First-principles data

Crystal & Space group & Theory & CIE 1976 lightness & CIELAB a* & Color parameter b* & CIELAB chroma C* \\
\hline
Sn2Ba & P63/mmc & DFT (r2SCAN) & 75 & -1 & -2 & 2 \\
Ba4GeSI2 & P2/m & r²SCAN+rVV10 & 54 & -2 & 4 & 4 \\
NiFe3 & P4/mmm & DFT (r2SCAN) & 81 & -2 & 2 & 2 \\
NiTbGe2 & Cmcm & DFT (r2SCAN) & 74 & 2 & 0.00 & 2 \\
VYB4 & P6/mmm & DFT (r2SCAN) & 78 & 1 & 4 & 4 \\
ZnGaSn & F-43m & DFT (r2SCAN) & 94 & -1 & 2 & 2 \\
Pt4PdSr2Si3 & P-4m2 & DFT (r2SCAN) & 78 & 1 & 3 & 3 \\
Ru5MgSc6 & Immm & DFT (r2SCAN) & 73 & 1 & 3 & 4 \\
InZnMg6 & P4/mmm & DFT (r2SCAN) & 94 & 3 & 0.00 & 3 \\
AuAg3Pd2 & P-3m1 & DFT (r2SCAN) & 85 & -1 & 9 & 9 \\
Fe2HfP2 & P-3m1 & DFT (r2SCAN) & 73 & 3 & 3 & 5 \\
ZnRh9Ta2 & P4/mmm & DFT (r2SCAN) & 82 & 2 & 2 & 2 \\
Pt2PdW & P4/mmm & DFT (r2SCAN) & 84 & -1 & -1 & 1 \\
SrSeBr & Cmce & r²SCAN+rVV10 & 66 & -1 & 3 & 3 \\
Pt2Y6Te3S & C2/m & r²SCAN+rVV10 & 60 & -2 & -8 & 8 \\
Al2CuNi5 & I4/mmm & DFT (r2SCAN) & 84 & -1 & 7 & 7 \\